Nb3MoCN2 (space group Immm) / MACE-MPA-0 (machine-learned potential) / unit cell volume (14 atoms): 168.5 Å³
BaZrO3 (space group I4/mcm) / HSE06 / unit cell volume: 294.8 Å³ / number of atoms in the cell: 20